Calculated properties

* orthorhombic BaCa$_{7}$Ti$_{16}$O$_{40}$ in Fmm2: r²SCANh cell volume 3315 Å³, number of atoms in the cell 256, volume per atom 12.95 Å³